tetragonal diiron carbide (I4/mcm, No. 140), pressurized to 12 GPa by DFT (r2SCAN) → net magnetization 1.45 μB per atom [expt.: Fe2C (χ, C2/c) at ambient pressure: saturation moment per atom 1.17 μB]
rhombohedral CoIrNb2 (R-3m, No. 166) by vdW-DF → net magnetization 0.00 μB per atom
Y3C (Immm) by r2SCAN+rVV10 → net magnetization 0.00 μB per atom
orthorhombic CuNaSe2 (Pnnm, No. 58) by r2SCANh → net magnetization 0.00 μB per atom